{"compound": "silver aluminate", "space_group": "#194", "method": "CHGNet 0.3.0 (machine-learned potential)", "unit cell volume [Å³]": 91.28, "number of atoms in the cell": 8}
{"compound": "Cs2OsCl6", "space_group": "Fm-3m", "method": "MACE-MPA-0 (machine-learned potential)", "unit-cell volume (Z = 4) [Å³]": 1198, "volume per atom [Å³]": 33.29}